formula, space group, system, functional, remark, result
β-gallium oxide, "C2/m, monoclinic", (C_{O} + Sn_{Ga}) complex, HSE06, C_O–Sn_Ga(+5) may not be converged, μ_spin(q = +5) 0 μ_B
HZO (HfZrO4), "Pc, monoclinic", "(Sc_{Hf} + W_{Hf}) complex, compositionally ordered alloy", HSE06, some electrons of Sc_Hf–W_Hf(-5) may be the host's own, μ_spin(q = -5) 0 μ_B
zinc-blende InP, F-43m, Zn on In's site next to a vacancy of In, HSE06, Zn_In–v_In(0) can rearrange into a lower defect; the host may rearrange around Zn_In–v_In(0); Zn_In–v_In can rearrange into a lower defect, μ_spin(q = 0) 0 μ_B